Calculated properties

According to r²SCAN-L, Zn replacing vanadium (Zn_V) in scheelite-type O4VY (on 1 of 4 sublattice sites) has a total spin moment ms of the cell of 3 Bohr magnetons and a highest spin moment of any atom of 0.615 Bohr magnetons.

At the r²SCAN+rVV10 shifted to the HSE06 gap level, C15H11NO2 (No. 2) shows a photon energy hν at the 1 per micron onset of direct absorption of 3.62 eV, a theoretical E_onset − Eg of 0.10 eV, a photon energy hν at the 10 per micron onset of direct absorption of 4.45 eV, an absorption coefficient at 589 nm from direct transitions of 0.00 per μm and a photovoltaic efficiency limit of a 0.5 μm film from direct optical transitions of 0.8 %.

According to WC, Pb6S8SbSn (No. 1) (mid pair) has a theoretical energy separation between the highest filled and lowest empty states of 0.000 eV.

Experiment gives Ir (Fm-3m) a = 3.83 Å and a density of 22.5 g/cm³ (cubic). According to PBEsol, fcc Ir (Fm-3m) has a cell parameter a of 3.834 Å, a mass density of 22.65 g/cc and a mean nearest-neighbor separation of 2.711 Å.